Calculated properties

When monoclinic MgSr₃Ge₂O₈ in C2/c, no. 15 (element: O) is calculated with r2SCAN, with a core hole, the mean O 1s binding energy with a core hole is 528.16 eV and the range of the O 1s binding energies over the sites is 0.30 eV. When stibiotantalite (TaSbO₄) (element: O) is calculated with r2SCAN, with a core hole, the mean O 1s binding energy with a core hole is 528.51 eV and the range of the O 1s binding energies over the sites is 0.99 eV.